Crystal, Space group, System, Theory, Remark, Result
calcium pyrovanadate, C2/m, Dy at the Ca position, r2SCAN with HSE06 band edges, further charges may be stable, number of unpaired electrons outside 4f shells in charge state +1 0.00; number of unpaired electrons outside 4f shells in charge state 0 1
ErNaS2, R-3m, Fe at the Er position, r2SCAN with HSE06 band edges, -, number of unpaired electrons outside 4f shells in charge state +2 3; number of unpaired electrons outside 4f shells in charge state +1 4; number of unpaired electrons outside 4f shells in charge state 0 5; number of unpaired electrons outside 4f shells in charge state -1 4